DFT-LDA gives D022 VNi3 in I4/mmm a volume of the conventional unit cell (Z = 2) of 83.42 Å³.
r2SCAN+rVV10 predicts that GaTi4Se8Cl3 in P3m1 has a cell volume V (16 atoms) of 403.5 Å³ and a volume per atom of 25.22 Å³.